DFT results

- Ga4Cu2Pd3 (C2/m): r²SCAN unscreened Drude plasma frequency ħω_p 5.77 eV, lowest bare plasma energy over all polarisations 5.05 eV, lowest plasmon frequency 14.75 eV, plasmonic quality factor −ε_1/ε_2 at 633 nm 0.83, solar energy absorption of an opaque layer 31 %, fraction of daylight transmitted by a 10-nm-thick film 33 %
- Sc3AsTe2 (C2/c): r²SCAN unscreened Drude plasma frequency ħω_p 3.31 eV, lowest bare plasma energy over all polarisations 2.50 eV, lowest plasmon frequency 16.78 eV, solar energy absorption of an opaque layer 61 %, fraction of daylight transmitted by a 10-nm-thick film 55 %, spectral width of the hyperbolic regime 0.00 eV
- Ga4Au5 (I4/m): r²SCAN unscreened Drude plasma frequency ħω_p 4.83 eV, lowest bare plasma energy over all polarisations 4.62 eV, lowest plasmon frequency 10.76 eV, plasmonic quality factor −ε_1/ε_2 at 633 nm 0.57, solar energy absorption of an opaque layer 30 %, fraction of daylight transmitted by a 10-nm-thick film 21 %
- Al5AuRh4 (P4/mmm): r²SCAN unscreened Drude plasma frequency ħω_p 5.09 eV, lowest plasmon frequency 19.39 eV, plasmonic quality factor −ε_1/ε_2 at 633 nm 0.55, solar energy absorption of an opaque layer 40 %, fraction of daylight transmitted by a 10-nm-thick film 36 %, spectral width of the hyperbolic regime 0.00 eV
- Zr2Se2S (C2/m): r²SCAN unscreened Drude plasma frequency ħω_p 3.83 eV, lowest bare plasma energy over all polarisations 2.97 eV, lowest plasmon frequency 19.49 eV, solar energy absorption of an opaque layer 55 %, fraction of daylight transmitted by a 10-nm-thick film 65 %, spectral width of the hyperbolic regime 0.00 eV
- Ga5Ru6Nb (Cmmm): r²SCAN unscreened Drude plasma frequency ħω_p 4.40 eV, lowest bare plasma energy over all polarisations 3.93 eV, lowest plasmon frequency 21.16 eV, solar energy absorption of an opaque layer 47 %, fraction of daylight transmitted by a 10-nm-thick film 25 %, spectral width of the hyperbolic regime 0.00 eV
- AuCo2Si4 (R-3m): r²SCAN unscreened Drude plasma frequency ħω_p 5.71 eV, lowest bare plasma energy over all polarisations 2.63 eV, lowest plasmon frequency 19.27 eV, plasmonic quality factor −ε_1/ε_2 at 633 nm 0.09, solar energy absorption of an opaque layer 44 %, fraction of daylight transmitted by a 10-nm-thick film 41 %
- Al (Pm-3n): r²SCAN unscreened Drude plasma frequency ħω_p 10.06 eV, lowest plasmon frequency 15.90 eV, plasmonic quality factor −ε_1/ε_2 at 633 nm 3.2, solar energy absorption of an opaque layer 8 %, fraction of daylight transmitted by a 10-nm-thick film 8 %, mean imaginary part of the interband dielectric function from 800 to 2500 nm 126 [experiment: Al (Fm-3m): plasma energy 14.76 eV (Drude parameter)]
- NiHf6As2 (P-62m): r²SCAN unscreened Drude plasma frequency ħω_p 3.44 eV, lowest bare plasma energy over all polarisations 1.78 eV, lowest plasmon frequency 18.71 eV, plasmonic quality factor −ε_1/ε_2 at 633 nm 0.07, solar energy absorption of an opaque layer 45 %, fraction of daylight transmitted by a 10-nm-thick film 25 %
- SnIrCa (P4/nmm): r²SCAN unscreened Drude plasma frequency ħω_p 3.35 eV, lowest bare plasma energy over all polarisations 2.87 eV, lowest plasmon frequency 12.39 eV, solar energy absorption of an opaque layer 52 %, fraction of daylight transmitted by a 10-nm-thick film 30 %, spectral width of the hyperbolic regime 0.00 eV
- AgPt2Sc4 (R-3m): r²SCAN unscreened Drude plasma frequency ħω_p 3.27 eV, lowest plasmon frequency 11.86 eV, plasmonic quality factor −ε_1/ε_2 at 633 nm 0.37, solar energy absorption of an opaque layer 47 %, fraction of daylight transmitted by a 10-nm-thick film 49 %, spectral width of the hyperbolic regime 0.00 eV
- AlGa2CuSr (I-4m2): r²SCAN unscreened Drude plasma frequency ħω_p 5.44 eV, lowest bare plasma energy over all polarisations 5.29 eV, lowest plasmon frequency 13.18 eV, solar energy absorption of an opaque layer 43 %, fraction of daylight transmitted by a 10-nm-thick film 22 %, spectral width of the hyperbolic regime 0.00 eV
- MnLaC (P4/nmm): r2SCAN+rVV10 unscreened Drude plasma frequency ħω_p 3.22 eV, lowest bare plasma energy over all polarisations 2.44 eV, lowest plasmon frequency 11.38 eV, plasmonic quality factor −ε_1/ε_2 at 633 nm 0.20, solar energy absorption of an opaque layer 47 %, fraction of daylight transmitted by a 10-nm-thick film 34 %
- ordered ZrSiSe0.5S0.5 (P4mm): r²SCAN unscreened Drude plasma frequency ħω_p 1.95 eV, lowest bare plasma energy over all polarisations 0.95 eV, lowest plasmon frequency 19.48 eV, solar energy absorption of an opaque layer 54 %, fraction of daylight transmitted by a 10-nm-thick film 31 %, spectral width of the hyperbolic regime 0.17 eV
- MgHf4Zr5 (P4/mmm): r²SCAN unscreened Drude plasma frequency ħω_p 4.25 eV, lowest bare plasma energy over all polarisations 2.82 eV, lowest plasmon frequency 16.35 eV, plasmonic quality factor −ε_1/ε_2 at 633 nm 0.30, solar energy absorption of an opaque layer 38 %, fraction of daylight transmitted by a 10-nm-thick film 25 %
- Au5Ag6Pd (Immm): r²SCAN unscreened Drude plasma frequency ħω_p 7.19 eV, lowest bare plasma energy over all polarisations 7.06 eV, plasmonic quality factor −ε_1/ε_2 at 633 nm 1.9, solar energy absorption of an opaque layer 22 %, fraction of daylight transmitted by a 10-nm-thick film 46 %, spectral width of the hyperbolic regime 0.00 eV
- AlGa4Mg2 (I4/mmm): r²SCAN unscreened Drude plasma frequency ħω_p 5.05 eV, lowest bare plasma energy over all polarisations 3.97 eV, lowest plasmon frequency 13.72 eV, solar energy absorption of an opaque layer 32 %, fraction of daylight transmitted by a 10-nm-thick film 9 %, spectral width of the hyperbolic regime 0.00 eV
- AlGa6Zr (Cmmm): r²SCAN unscreened Drude plasma frequency ħω_p 6.11 eV, lowest bare plasma energy over all polarisations 5.17 eV, lowest plasmon frequency 14.65 eV, plasmonic quality factor −ε_1/ε_2 at 633 nm 0.40, solar energy absorption of an opaque layer 27 %, fraction of daylight transmitted by a 10-nm-thick film 10 %
- Ni2AuAl3 (P4/mmm): r²SCAN unscreened Drude plasma frequency ħω_p 7.06 eV, lowest bare plasma energy over all polarisations 6.93 eV, lowest plasmon frequency 17.49 eV, plasmonic quality factor −ε_1/ε_2 at 633 nm 0.19, solar energy absorption of an opaque layer 35 %, fraction of daylight transmitted by a 10-nm-thick film 23 %
- AlAuLu (P-62m): r²SCAN unscreened Drude plasma frequency ħω_p 4.03 eV, lowest bare plasma energy over all polarisations 3.43 eV, lowest plasmon frequency 14.97 eV, plasmonic quality factor −ε_1/ε_2 at 633 nm 0.10, solar energy absorption of an opaque layer 43 %, fraction of daylight transmitted by a 10-nm-thick film 24 %
- BaMgAu5Si2 (P4/mmm): r²SCAN unscreened Drude plasma frequency ħω_p 5.09 eV, lowest plasmon frequency 10.41 eV, plasmonic quality factor −ε_1/ε_2 at 633 nm 0.61, solar energy absorption of an opaque layer 38 %, fraction of daylight transmitted by a 10-nm-thick film 30 %, spectral width of the hyperbolic regime 0.00 eV
- SnCaSb2 (I4/mcm): r2SCAN+rVV10 unscreened Drude plasma frequency ħω_p 2.13 eV, lowest bare plasma energy over all polarisations 2.04 eV, lowest plasmon frequency 14.03 eV, solar energy absorption of an opaque layer 50 %, fraction of daylight transmitted by a 10-nm-thick film 18 %, spectral width of the hyperbolic regime 0.00 eV
- GaRhNb (P-62m): r²SCAN unscreened Drude plasma frequency ħω_p 3.38 eV, lowest bare plasma energy over all polarisations 2.52 eV, lowest plasmon frequency 14.36 eV, solar energy absorption of an opaque layer 43 %, fraction of daylight transmitted by a 10-nm-thick film 14 %, spectral width of the hyperbolic regime 0.00 eV
- SrHgAl (Imm2): r²SCAN unscreened Drude plasma frequency ħω_p 3.55 eV, lowest bare plasma energy over all polarisations 3.26 eV, lowest plasmon frequency 9.99 eV, solar energy absorption of an opaque layer 44 %, fraction of daylight transmitted by a 10-nm-thick film 24 %, spectral width of the hyperbolic regime 0.00 eV